First-principles data

Crystal & Space group & Theory & Result \\
\hline
Ti$_3$Ni$_3$O$_8$ & No. 166 & CHGNet 0.3.0 (machine-learned potential) & unit cell volume (hexagonal axes) 464.7 Å³; number of formula units Z 3 \\
Ag2ZnSiS2Te2 & Pm & PET-MAD-S 1.6 (machine-learned potential) & unit cell volume (16 atoms) 399.4 Å³; volume per atom 24.96 Å³ \\
La$_6$CoRh & No. 148 & DFT (r2SCAN) & unit cell volume (hexagonal axes) 814.1 Å³; number of formula units Z 3 \\
Na$_5$RhO$_4$ & No. 12 & DFT (r2SCAN) & unit cell volume (Z = 2) 284.0 Å³ \\
Ca$_2$CdTeO$_6$ & No. 146 & DFT (PBEsol) & unit cell volume (hexagonal axes) 395.0 Å³; number of formula units Z 3 \\
Bi2O2Te & I4/mmm & DFT (r2SCAN) & unit cell volume (10 atoms) 203.9 Å³; volume per atom 20.39 Å³ \\
FeP$_4$ & No. 15 & DFT (r2SCAN) & unit cell volume 290.6 Å³; number of formula units Z 4 \\
WMoSe$_3$Te & No. 156 & rev-vdW-DF2 & unit cell volume (12 atoms) 260.3 Å³; volume per atom 21.69 Å³ \\
Mo$_6$AgNi & No. 200 & rev-vdW-DF2 & unit cell volume (8 atoms) 120.8 Å³ \\
VP & No. 194 & DFT-LDA & unit cell volume (8 atoms) 105.1 Å³ \\
Fe$_2$Ga$_2$S$_5$ & No. 194 & r2SCAN+rVV10 & unit cell volume (Z = 2) 340.2 Å³ \\
CsLiBr$_2$ & No. 129 & r2SCAN+rVV10 & unit cell volume 258.3 Å³; number of formula units Z 2 \\
Zn$_2$PbTe$_3$ & No. 156 & DFT-LDA & unit cell volume 188.6 Å³; number of atoms in the cell 6 \\
EuZnIn12Se7S7 & P1 & r2SCAN+rVV10 & unit cell volume 790.4 Å³; number of atoms in the cell 28 \\
U$_4$Zr$_5$C$_9$ & No. 139 & DFT (PBEsol) & unit cell volume 493.9 Å³; number of atoms in the cell 36 \\
Co$_2$CuGe$_3$ & No. 14 & DFT (r2SCAN) & unit cell volume (24 atoms) 323.0 Å³ \\
Zn$_2$AuGaO$_4$ & No. 164 & DFT (r2SCAN) & unit cell volume (Z = 1) 95.92 Å³ \\
NiCu & No. 141 & DFT (PBEsol) & unit cell volume 86.21 Å³; number of atoms in the cell 8 \\
BaTiNb$_2$N$_4$ & No. 129 & DFT (r2SCAN) & unit cell volume 225.6 Å³; number of formula units Z 2 \\
Pd & Fm-3m & HSE06+D3 & unit cell volume (4 atoms) 56.88 Å³ \\
RhSi$_3$SbAs$_2$ & No. 8 & r2SCAN+rVV10 & unit cell volume 272.6 Å³; number of atoms in the cell 14 \\
ThPtAsN & No. 129 & DFT (r2SCAN) & unit cell volume (8 atoms) 147.6 Å³ \\
Sc6Mg2N & Fm-3m & DFT (r2SCAN) & unit cell volume (36 atoms) 762.1 Å³ \\
ZrSnSe$_4$ & No. 12 & r2SCAN+D3(BJ) & unit cell volume 313.4 Å³; number of formula units Z 2 \\